First-principles data

Calculations on PSeBr (P2₁/c) with r²SCAN+rVV10 yield a conventional cell volume of 330.8 Å³, a number of formula units Z of 4 and a volume per atom of 27.57 Å³.
Calculations on Co₄LuY₃ (Cm) with PBEsol yield a conventional cell volume of 301.8 Å³, a number of atoms in the cell of 16 and a volume per atom of 18.86 Å³.
Calculations on ZrLa₂S₅ (Pnma) with PBE yield a conventional cell volume of 709.4 Å³, a number of atoms in the cell of 32 and a volume per atom of 22.17 Å³.
With PBEsol, we obtain for Ir₇Ni₄Co (Cmmm) a conventional cell volume of 302.5 Å³, a number of formula units Z of 2 and a volume per atom of 12.60 Å³.
Calculations on Pb2MgF6 (Aea2) with PBE yield a conventional cell volume of 538.2 Å³ and a number of atoms in the cell of 36.
With LDA, we obtain for NiRu₂W (P4/mmm) a conventional cell volume of 51.37 Å³ and a number of formula units Z of 1.
With PET-OMat-S (machine-learned potential), we obtain for AlSc₃As₄S₁₆ (I-4) a conventional cell volume of 1313 Å³, a number of formula units Z of 2 and a volume per atom of 27.36 Å³.
Calculations on Cs3RbO2 (R3m) with HSE06 yield a conventional cell volume (hexagonal axes, 18 atoms) of 646.2 Å³.
With MACE-MPA-0 (machine-learned potential), we obtain for cubic Al₃Zr a conventional cell volume of 68.59 Å³, a number of atoms in the cell of 4 and a volume per atom of 17.15 Å³.
With rVV10, we obtain for Li2TeIBr5 (Cm) a conventional cell volume (18 atoms) of 523.3 Å³ and a volume per atom of 29.07 Å³.
With r²SCANh, we obtain for MnB4 (P21/c) a conventional cell volume of 142.8 Å³ and a number of atoms in the cell of 20.
Calculations on Li2WO4 (R-3) with optB86b-vdW yield a conventional cell volume (hexagonal axes, 126 atoms) of 1725 Å³.
Calculations on Na₃AsTe₃ (R3m) with r2SCAN yield a conventional cell volume (hexagonal axes) of 712.5 Å³ and a number of atoms in the cell of 21.
Calculations on AlV₂C MAX phase (P6₃/mmc) with BEEF-vdW yield a conventional cell volume (Z = 2) of 95.92 Å³.
With MACE-MPA-0 (machine-learned potential), we obtain for VTa₂CN₂ (Amm2) a conventional cell volume (Z = 2) of 133.0 Å³ and a volume per atom of 11.08 Å³.
With r2SCAN, we obtain for AlMgH₅ (P2₁/c) a conventional cell volume (Z = 4) of 258.4 Å³.
Calculations on C₁₈H₁₀Cl₂Sb₂ (P2₁/c) with r²SCAN+D3(BJ) yield a conventional cell volume (64 atoms) of 851.7 Å³.
With optB88-vdW, we obtain for AuPtAg₂Ba (I4mm) a conventional cell volume of 239.4 Å³ and a number of formula units Z of 2.
With r2SCAN, we obtain for Ga₄SeS₃ (P6₃/mmc) a conventional cell volume of 756.8 Å³, a number of atoms in the cell of 32 and a volume per atom of 23.65 Å³.
Calculations on Ni₄PdCo (P2/m) with EAM (force field) yield a conventional cell volume (Z = 1) of 70.05 Å³.
With PBEsol, we obtain for Cr5Fe3 (Cmmm) a conventional cell volume (Z = 2) of 175.1 Å³.
Calculations on Cs2SiH6 (Fm-3m) with r2SCAN yield a conventional cell volume of 619.2 Å³ and a number of formula units Z of 4.
Calculations on ZrMg₂O₃ (P-3m1) with r2SCAN yield a conventional cell volume (72 atoms) of 743.0 Å³ and a volume per atom of 10.32 Å³.
Calculations on FeNi (Pm-3m) with PBE yield a conventional cell volume (Z = 1) of 23.17 Å³ and a volume per atom of 11.59 Å³.